{"formula": "ZnZr on top of a-HfO2", "xc": "r2SCAN with HSE06 band edges", "remark": "a learned potential made the glass; doubtful", "Schottky barrier to the valence band [eV]": 4.248}
{"formula": "Ru3Ga on amorphous HfO2", "xc": "r2SCAN with HSE06 band edges", "remark": "a learned potential made the glass; doubtful", "Schottky barrier to the valence band [eV]": 3.548}
{"formula": "AuTa on amorphous HfO2", "xc": "r2SCAN with HSE06 band edges", "remark": "a learned potential made the glass; doubtful", "Schottky barrier to the valence band [eV]": 3.76}
{"formula": "largely disordered Ca3Tc on top of a-HfO2, with 2 interfacial O atoms per nm²", "xc": "r2SCAN with HSE06 band edges", "remark": "a learned potential made the glass; doubtful", "Schottky barrier to the valence band [eV]": 4.627}
{"formula": "a-Ga0.5Y0.5O1.29N0.14 on GaN", "xc": "r2SCAN with hybrid band edges", "remark": "a learned potential made the glass", "valence-band offset ΔEv (barrier for holes from GaN into Ga0.5Y0.5O1.29N0.14) [eV]": 0.637}
{"formula": "C2/m CoGe(110)/R-3m Ge4As2Te7(0001) stack", "xc": "r2SCAN+rVV10 with HSE06 band edges", "remark": "this method failed a lab check: a barrier's change between two metals on one substrate", "Schottky barrier to the valence band [eV]": -0.10}